HgCdSeS in No. 160, temperature: 300 / Boltzmann equation in PET-MAD, on a structure that the potential relaxed and DFT didn't / average phonon broadening relative to mode frequency at room temperature from the BTE with a machine-learning force field: 10.09 %
Cs2KGaS3 in No. 14, temperature: 300 / Boltzmann equation in PET-MAD, on a structure that the potential relaxed and DFT didn't / average phonon broadening relative to mode frequency at room temperature from the BTE with a machine-learning force field: 9.81 %
LaY(BH4)6 in Fm-3, temperature: 300 / Boltzmann equation in PET-MAD, on a structure that the potential relaxed and DFT didn't / average phonon broadening relative to mode frequency at room temperature from the BTE with a machine-learning force field: 12.31 %